Simulation summary

| Compound | Symmetry | Functional | Film k at 193 nm | n (film, λ = 193 nm) | Thickness for OD 3 at 193 nm [nm] |
|---|---|---|---|---|---|
| ScW$_2$B$_6$ | R$\bar{3}$m, rhombohedral | r2SCAN, with independent particles | 1.88 | 2.14 | 56 |